Simulation summary

With HSE06+D3, we obtain for As2S3 in C2/c (window: 150 450) a position of the strongest Raman peak between 150 and 450 cm⁻¹ (HSE06) of 357 1/cm, a HSE06 differential Raman cross section per unit volume of the most intense peak between 150 and 450 cm⁻¹ of 2745.4 10⁻⁹ per cm and steradian, a HSE06-calculated total Raman efficiency S_tot in the 150–450 cm⁻¹ window without LO lines of 4617.6 10⁻⁹ per cm and steradian, an area of the dominant Raman band in the 150–450 cm⁻¹ window normalised to the whole-spectrum area, from the HSE06 hybrid functional of 56 % and a HSE06 maximum zone-center phonon frequency without the non-analytical term correction of 412 1/cm.